First-principles data

NiSi2 (Fm-3m), -1% biaxial strain in the (001) plane; DFT (r2SCAN); resistivity times mean free path, ρλ (in the basal plane) 14.27 10⁻¹⁶ Ω m²; resistivity times mean free path, ρλ (along c) 13.18 10⁻¹⁶ Ω m²; energy relative to the unstrained cell 1.380 meV/atom; mean in-plane stress, positive in tension -1.731 GPa
Ti3Ru2Ir (P4/mmm); DFT-PBEsol; resistivity times mean free path, ρλ (in the basal plane) 10.41 10⁻¹⁶ Ω m²; resistivity times mean free path, ρλ (along c) 20.86 10⁻¹⁶ Ω m²; Poisson's ratio (Hill average) 0.329; longitudinal speed of sound in a polycrystal 5.862 km/s; transverse speed of sound in a polycrystal 2.959 km/s; elastic Debye temperature 407.2 K
LaY₄Cd (#123); DFT-PBEsol; resistivity times mean free path, ρλ (in the basal plane) 13.38 10⁻¹⁶ Ω m²; resistivity times mean free path, ρλ (along c) 32.98 10⁻¹⁶ Ω m²; Poisson's ratio (Hill average) 0.270; longitudinal speed of sound in a polycrystal 3.619 km/s; transverse speed of sound in a polycrystal 2.032 km/s; elastic Debye temperature 217.3 K
MgZrRuRh (#99); DFT (r2SCAN); resistivity times mean free path, ρλ (in the basal plane) 14.18 10⁻¹⁶ Ω m²; resistivity times mean free path, ρλ (along c) 10.71 10⁻¹⁶ Ω m²